First-principles data

AgCrVO4 (Pmma) by r²SCAN+U -> calculated direct band gap 1.01 eV
KCaVBr6 (C2/c) by HSE06 -> calculated direct band gap 2.81 eV